{"compound": "Ti3B2", "space_group": "P4/mbm", "method": "r2SCAN+SOC", "volume of the unit cell [Å³]": 117.4, "number of atoms in the cell": 10}
{"compound": "intermetallic Ni2CuAl3", "space_group": "Cmmm, orthorhombic", "method": "EAM (force field)", "volume of the unit cell (Z = 2) [Å³]": 162.2, "volume per atom [Å³]": 13.51}
{"compound": "lithium strontium titanium oxide Li2SrTiO4", "space_group": "I4mm, tetragonal", "method": "r2SCANh", "volume of the unit cell [Å³]": 187.4, "number of atoms in the cell": 16, "volume per atom [Å³]": 11.71}
{"compound": "AsBa4ISe2", "space_group": "P2/m, monoclinic", "method": "HSE06", "volume of the unit cell [Å³]": 310.8, "number of formula units Z": 1}
{"compound": "W5CoRu5Pt", "space_group": "Imm2", "method": "PBEsol", "volume of the unit cell (Z = 2) [Å³]": 340.0}
{"compound": "intermetallic CuCo", "space_group": "Pmma, orthorhombic", "method": "TM", "volume of the unit cell (4 atoms) [Å³]": 44.02}
{"compound": "GePb5Sn2", "space_group": "P3m1, trigonal", "method": "r2SCAN", "volume of the unit cell (8 atoms) [Å³]": 301.6, "volume per atom [Å³]": 37.70}
{"compound": "intermetallic BaIrNiCu", "space_group": "R3m, rhombohedral", "method": "mBEEF", "volume of the unit cell (hexagonal axes) [Å³]": 249.8, "number of formula units Z": 3}
{"compound": "Au3In", "space_group": "Pmmn", "method": "HISS", "volume of the unit cell [Å³]": 146.0, "number of atoms in the cell": 8}
{"compound": "strontium gold silicide SrAuSi", "space_group": "P-6m2, hexagonal", "method": "LDA", "volume of the unit cell (3 atoms) [Å³]": 70.02}
{"compound": "strontium cobalt rhodium silicide Sr2CoRh3Si4", "space_group": "P-4m2, tetragonal", "method": "r2SCAN", "volume of the unit cell [Å³]": 176.6, "number of atoms in the cell": 10}
{"compound": "CPb2Sc4", "space_group": "I4/mmm, tetragonal", "method": "HSE06", "volume of the unit cell [Å³]": 301.2, "number of formula units Z": 2}